V4MnO10 (C2/m) was studied in PBE+U (remark: another spin order may be lower), where its net magnetisation per formula unit equals 7.01 μB.

Within r²SCAN, Ti2BC (P-3m1) is found to have a net magnetisation per formula unit of 0.00 μB.

Within r²SCAN, Co4Ga3Ge (R3) is found to have a net magnetisation per formula unit of 3.17 μB.

Within r²SCAN, Li2In3Sn3 (Imm2) is found to have a net magnetisation per formula unit of 0.00 μB.